Simulation summary

Task: estimate the r2SCAN result for HfCrSi (Pnma) (remark: without LO-TO splitting).
Answer: highest Γ-point phonon frequency 392 cm^-1

Q: What does r²SCAN+rVV10 give for a (001) slab of CdSiBi2 (No. 122)?
A: The surface energy σ is 0.6 J/m^2.